formula, symmetry, case, functional, remark, S at carrier concentration 1e+18 cm⁻³ and T = 600 K [uV/K], S at carrier concentration 1e+19 cm⁻³ and T = 600 K [uV/K], S at carrier concentration 1e+20 cm⁻³ and T = 600 K [uV/K], S at carrier concentration 1e+21 cm⁻³ and T = 600 K [uV/K]
ScNH3Br3, "P-1, no. 2", negative charge carriers (e⁻), r2SCAN with spin–orbit coupling, "The electrons are so heavy that they may hop rather than move in bands, which the calculation assumes", -758, -560, -361, -163